Calculated properties

r²SCAN run on YRuZn2 in P21/m, No. 11 finished: energy above the hull (EAH) = 63 meV atom⁻¹, cohesion energy = 3.65 eV/atom, density of states at the Fermi level = 0.55 per eV per atom, bare electronic specific heat coefficient γ = 5.20 mJ/(mol K²), theoretical density = 7.56 g/cm3
r²SCAN run on CsMg4Pb2 in R-3m, No. 166 finished: energy above the hull (EAH) = 19 meV atom⁻¹, cohesion energy = 2.07 eV/atom, density of states at the Fermi level = 0.30 per eV per atom, bare electronic specific heat coefficient γ = 4.97 mJ/(mol K²), theoretical density = 4.79 g/cm3, E_form (SOC) = -0.199 eV/atom